First-principles data

Sc2Co2In (space group Immm, No. 71) was studied in r²SCAN with spin–orbit coupling, where its orbital moments (spins along b, Sc) equals 0.001 μB, its orbital moments (spins along b, Co) equals 0.054 μB and its orbital moments (spins along a, Co) equals 0.044 μB.
Within r²SCAN with spin–orbit coupling, ZrMnNi (space group Imma, No. 74) is found to have an orbital moments (spins along b, Ni) of 0.033 μB.
ScW2Fe9 (space group R-3m, No. 166) was studied in r²SCAN with spin–orbit coupling, where its orbital moments (spins along c, Sc) equals -0.002 μB.
Nb2FeIn (space group P4/mmm, No. 123) was studied in r²SCAN with spin–orbit coupling, where its orbital moments (spins along b, Fe) equals 0.045 μB and its orbital moments (spins along c, Fe) equals 0.039 μB.